Calculated properties

According to r²SCAN+rVV10, La4C3 (I-43d) has a cell volume V of 600.0 Å³ and a number of atoms in the cell of 28. According to r²SCAN, Ti3Co2Ga3 (P-62m) has a unit cell volume of 113.2 Å³, a number of atoms in the cell of 8 and a volume per atom of 14.15 Å³. At the r²SCAN level, clinopyroxene MgGeO3 (C2/c) shows a volume of the conventional unit cell of 434.8 Å³ and a number of atoms in the cell of 40. According to r²SCAN+D4, phenacite-type Zn2GeO4 has a cell volume V (hexagonal axes, Z = 18) of 1659 Å³ and a volume per atom of 13.17 Å³. According to r²SCAN, Al1 Ca2 Sn1 (P21/m) has a cell volume V (Z = 2) of 234.9 Å³. At the r²SCAN+D4 level, CsCdSb (P4/nmm) shows a unit cell volume (Z = 2) of 219.0 Å³. At the GGA-PBEsol level, Pt3 Si1 (Pm-3m) shows a unit cell volume (4 atoms) of 57.85 Å³ and a volume per atom of 14.46 Å³. According to GGA-PBEsol, Ge1 Hf3 Si2 Zr3 (P-62m) has a cell volume V (Z = 1) of 171.6 Å³. At the r²SCAN level, Nb1 O8 Ta2 Ti1 (Immm) shows a conventional cell volume of 276.4 Å³ and a number of formula units Z of 2. According to MS0, BaTeWO6 (P3) has a volume of the conventional unit cell (9 atoms) of 149.2 Å³. According to r²SCAN+U, Fe1 Na2 O4 Sc1 (P2/m) has a unit cell volume (Z = 1) of 88.96 Å³. According to r²SCAN, Cr2 V1 W1 (P4/mmm) has a volume of the unit cell (4 atoms) of 52.84 Å³. At the LDA level, Bi3 F3 Ga2 In2 (R3) shows a unit-cell volume (hexagonal axes, Z = 3) of 673.9 Å³. According to r²SCAN+D3(BJ), Bi1 S3 Sb1 (Pmn21) has a unit cell volume (20 atoms) of 497.8 Å³. According to PET-OMAD-S (machine-learned potential), Cd1 H6 Pt1 (R-3) has a unit-cell volume (hexagonal axes, 24 atoms) of 217.0 Å³. At the HSE level, Hg1 Se4 Zn3 (Pmn21) shows a cell volume V of 393.8 Å³, a number of formula units Z of 2 and a volume per atom of 24.61 Å³.